BaAuInAl2 intermetallic in No. 107 by r2SCAN -> EFG Vzz (Ba) 5.13 ×10²¹ V/m², electric field gradient asymmetry η at the barium nucleus 0.00, Ba NQCC (absolute value) 29.3 MHz, highest nuclear quadrupole resonance frequency of barium 14.6 MHz, EFG Vzz (In) 1.63 ×10²¹ V/m², electric field gradient asymmetry η at the indium nucleus 0.00